Computed values

With DFT (r2SCAN), we obtain for Sc3NiZn2 (P4/mmm) a root-mean-square Fermi velocity of 0.48 ×10⁶ m/s, an ω_log of 12 meV, a root-mean-square phonon energy ħω_2 weighted by electron–phonon coupling of 17 meV, a λ⟨(ħω)²⟩ of 130 meV², a phonon energy ħω where cumulative λ(ω) reaches λ/2 of 11 meV and a high-energy cut-off of the phonon spectrum of 33 meV.